Calculated properties

rigid-ion Morse (force field) run on scandium(III) oxide (Sc2O3) (R-3) finished: relative energy vs. the R-3c polymorph = 97.79 meV per atom